First-principles data

formula, space group, case, theory, electronic heat capacity coefficient γ [mJ/(mol K²)], experiment
Pd, -, +1.6% uniaxial strain parallel to [111], PBEsol+DMFT, 6.733, unstrained Pd (Fm-3m): Sommerfeld coefficient 9.42 mJ/(mol K²) (low-temperature calorimetry)
WRu2Zn, P4/mmm, "(110) surface, 4.3 Å film", PBEsol+DMFT, 10.036, -
monoclinic Mo8 Ta2 W1 (100), C2/m, 15.5 Å thick film, PBEsol+DMFT, 21.53, -
tetragonal Al3 Ru4 W1, I4/mmm, -, PBEsol+DMFT, 5.376, -
orthorhombic Co1 Hf1 Si3 (010), Cmmm, 10.2 Å thick film, PBEsol+DMFT, 9.395, -
Fe8GaC4, I4/m, -, PBEsol+DMFT, 142.6, -
tetragonal Co3 Sc2 Zr1, P4/mmm, -, PBEsol+DMFT, 22.518, -
monoclinic Al3 Cd2 V1 Zn1, C2/m, -, PBEsol+DMFT, 6.279, -
orthorhombic Pd1 Pt4 W1, Pmmm, -, PBEsol+DMFT, 10.272, -
CsVBr6, C2/m, on the lattice of CsVCl6, PBEsol+DMFT, 1.984, -
orthorhombic Co6 Ni1 Pd1, Pmm2, -, PBEsol+DMFT, 132.80, -
tetragonal Ag2 Cd1 Te4 V1, I-42m, -1.5% uniaxial strain parallel to [001], PBEsol+DMFT, 30.576, -
D022 NbAl3, I4/mmm, -, PBEsol+DMFT, 1.648, -
hexagonal Lu1 Ni3 Si2, P6/mmm, -, PBEsol+DMFT, 9.354, -
monoclinic Co1 Ir8 Rh2, C2/m, -, PBEsol+DMFT, 35.85, -
trigonal C4 Nb1 Si2 Ta1, P3m1, (10-10)-plane biaxial strain: -3%, PBEsol+DMFT, 6.904, -
orthorhombic C1 Ta1 Ti2, Cmmm, -, PBEsol+DMFT, 9.060, -
SrCoN2, Cmce, -, PBEsol+DMFT, 5.668, -
tetragonal B2 Fe1 Ru1 Sr1, I-4m2, -, PBEsol+DMFT, 37.430, -
tetragonal Hf4 N4 Nb3 Ta1, I4mm, -, PBEsol+DMFT, 15.07, -
monoclinic ordered VSe₀.₂₅S₀.₇₅, Pm, -, PBEsol+DMFT, 7.154, -
PdCl2, Pa-3, -, PBEsol+DMFT, 8.337, -
monoclinic Ga2 Pd1 Rh3, P2/m, -, PBEsol+DMFT, 10.284, -
monoclinic C1 Cr2 N1, C2/m, "superlattice, 2/2 stacking", PBEsol+DMFT, 7.536, -
A15 Nb₃In, -, under an applied pressure of 12 GPa, PBEsol+DMFT, 19.440, -
orthorhombic C4 Co1 Li3, Immm, -, PBEsol+DMFT, 6.592, -
cubic Co2 Ga1 Ta1, Fm-3m, -, PBEsol+DMFT, 20.632, -
Co3PdNi4, C2/m, -, PBEsol+DMFT, 182.08, -
trigonal C1 Ge1 Hf1 Nb1, P-3m1, -, PBEsol+DMFT, 3.456, -
tetragonal Ba2 O6 Ru1 Zn1, I4/mmm, fixed Sr₂RuZnO₆ cell, PBEsol+DMFT, 42.71, -
cubic Ag1 Co1 Ga1 Zn1, F-43m, -, PBEsol+DMFT, 13.548, -
tetragonal Al4 Cu1 Mn1, P4/mmm, -, PBEsol+DMFT, 4.278, -